First-principles data

compound  symmetry  method  result
TaFe2Pt9  P4/mmm  DFT (r2SCAN)  conventional cell volume (12 atoms) 180.0 Å³
CsInI2  R-3m  DFT (PBEsol)  unit cell volume (hexagonal axes, Z = 3) 567.0 Å³; volume per atom 47.25 Å³